formula & symmetry & method & result \\
\hline
Mo20O49 & P1 & r2SCAN+U & unit cell volume (Z = 1) 1226 Å³; volume per atom 17.77 Å³ \\
tetragonal BiBa$_{2}$F & P4/nmm & r2SCAN & cell volume (8 atoms) 269.8 Å³ \\
rhombohedral InScNa$_{2}$Br$_{6}$ & R3 & PBEsol & unit cell volume (hexagonal axes, 30 atoms) 928.3 Å³ \\
Mn2SnF6 & P-31m & PBEsol & unit cell volume 133.8 Å³; number of atoms in the cell 9; volume per atom 14.87 Å³ \\
trigonal W$_{3}$Ta$_{2}$C$_{2}$N$_{3}$ & P3m1 & PET-OMAD-S (machine-learned potential) & cell volume V (10 atoms) 104.5 Å³ \\
tetragonal InPd$_{6}$Sb & I4/mmm & PBEsol & unit cell volume 255.1 Å³; number of atoms in the cell 16 \\
orthorhombic Ag$_{3}$LiF$_{4}$ & Pmn2$_{1}$ & r2SCAN & unit cell volume 239.0 Å³; number of formula units Z 2 \\
tetragonal ordered Hg$_{0.5}$Cd$_{0.5}$Se$_{0.5}$Te$_{0.5}$ & P$\bar{4}$m2 & PET-OMat-S (machine-learned potential) & unit-cell volume 267.4 Å³; number of atoms in the cell 8; volume per atom 33.42 Å³ \\
ZrRh2Ga & I4/mmm & r2SCAN & conventional cell volume 124.1 Å³; number of formula units Z 2 \\
rhombohedral Cd$_{2}$Co$_{11}$Zr$_{3}$B$_{2}$ & R$\bar{3}$m & r2SCAN & volume of the unit cell (hexagonal axes) 682.0 Å³; number of formula units Z 3 \\
monoclinic Ta$_{6}$O & C2/m & r2SCAN & cell volume V 458.1 Å³; number of atoms in the cell 28; volume per atom 16.36 Å³ \\
HgZn2Te3 & I-4m2 & r2SCAN & unit cell volume 368.8 Å³; number of formula units Z 2 \\
Ga6NP3As2 & Pm & MACE-MPA-0+D3(BJ) (machine-learned potential) & unit cell volume 232.0 Å³; number of atoms in the cell 12 \\
tetragonal Al$_{2}$InAg$_{3}$Se$_{6}$ & I$\bar{4}$2d & r2SCAN & volume of the unit cell 1234 Å³; number of formula units Z 4 \\
NbAs & I41md & PET-OMAD-S (machine-learned potential) & volume of the unit cell (Z = 4) 137.7 Å³ \\
tetragonal InCsSe$_{2}$ & I4/mcm & r2SCAN+rVV10 & unit-cell volume 523.0 Å³; number of atoms in the cell 16; volume per atom 32.69 Å³ \\
orthorhombic AlYO$_{3}$ & Pnma & HSE06 & cell volume 202.6 Å³; number of formula units Z 4 \\
monoclinic ZnAu & P2$_{1}$/m & HSE06 & unit-cell volume (Z = 4) 127.4 Å³; volume per atom 15.93 Å³ \\
CrAl2B6 & R-3m & PBE & unit cell volume (hexagonal axes) 217.6 Å³; number of atoms in the cell 27 \\
monoclinic Al$_{3}$Y$_{3}$In$_{2}$N$_{8}$ & Pm & PET-OMat-S (machine-learned potential) & volume of the conventional unit cell (16 atoms) 229.7 Å³; volume per atom 14.36 Å³ \\
orthorhombic NbZrThSb & Cmcm & r2SCAN & unit cell volume (Z = 4) 399.4 Å³; volume per atom 24.96 Å³ \\
tetragonal SnGa$_{3}$Co$_{4}$ & P4/mmm & PBEsol & unit cell volume 98.31 Å³; number of formula units Z 1; volume per atom 12.29 Å³ \\
orthorhombic NbTaAsP & Imm2 & LDA & volume of the unit cell 128.5 Å³; number of formula units Z 2 \\
HfGeO4 & I41/amd & PET-OMat-S (machine-learned potential) & volume of the unit cell 284.1 Å³; number of atoms in the cell 24; volume per atom 11.84 Å³ \\
orthorhombic FeCmO$_{3}$ & Pnma & r2SCAN+U & cell volume (20 atoms) 236.8 Å³ \\
trigonal Zn$_{3}$Sn$_{5}$S$_{7}$Se & P3m1 & PBE & volume of the unit cell 474.5 Å³; number of atoms in the cell 16 \\
tetragonal Al$_{3}$Ru$_{4}$Ti & P4/mmm & MS0 & unit cell volume (Z = 1) 108.2 Å³ \\
orthorhombic Ga$_{2}$AlN$_{3}$ & Cmc2$_{1}$ & PBEsol & volume of the conventional unit cell 265.4 Å³; number of atoms in the cell 24 \\
monoclinic Ga$_{5}$InAsP$_{2}$Sb$_{3}$ & Cm & WC & unit-cell volume 622.6 Å³; number of atoms in the cell 24 \\
monoclinic Nb$_{2}$TiN$_{3}$ & C2/m & SevenNet-l3i5 (machine-learned potential) & unit cell volume 253.4 Å³; number of formula units Z 4 \\
tetragonal PtWNb$_{6}$ & I4/mmm & r2SCAN+D3(BJ)+SOC & unit-cell volume 273.1 Å³; number of atoms in the cell 16; volume per atom 17.07 Å³ \\
cubic Sn$_{2}$Cu$_{7}$S$_{8}$ & F$\bar{4}$3m & r2SCAN & unit cell volume (Z = 4) 1284 Å³ \\